Calculated properties

Q: What does r²SCAN give for Sr₅Al₂Bi [#140]?
A: The site moments (Al) is 0.09 μB and the site moments (Bi) is 0.05 μB.